Within r2SCAN+rVV10, tetragonal C$_{12}$H$_{12}$Ag$_2$N$_8$Zn (P$\bar{4}$2$_1$c) is found to have a B of 22.1 GPa.

Within r2SCAN+rVV10, tetragonal RbCaSb (P4/nmm) is found to have a B of 20.5 GPa.

monoclinic Rh$_4$PdPt$_3$ (C2/m) was studied in DFT-r2SCAN, where its B equals 251 GPa.

Within r2SCAN+U, Cu2V6O15 (P-1) is found to have a B of 75.5 GPa.

Within DFT-r2SCAN, trigonal BaZr(PO$_4$)$_2$ (P$\bar{3}$) is found to have a B of 34.8 GPa.

3C-barium ruthenium trioxide was studied in DFT-r2SCAN, where its B equals 175 GPa.

Within r2SCAN+rVV10, triclinic ZnInAlTe$_2$Se$_2$ (P1) is found to have a B of 38.1 GPa.

triclinic C$_{28}$H$_{28}$CuN$_{14}$ (P$\bar{1}$) was studied in r2SCAN+rVV10, where its B equals 15.8 GPa.

Within DFT-r2SCAN, orthorhombic Ga$_5$As$_2$PS$_3$ (Pmm2) is found to have a B of 52.8 GPa.

Within r2SCAN+U, Ba3Ti2O6 (I4/mmm) is found to have a B of 97.7 GPa.